At the r²SCAN level, CaMg2Au4 in #139 shows a highest phonon energy of 47 meV.

According to r²SCAN, hcp elemental magnesium has a highest phonon energy of 33 meV.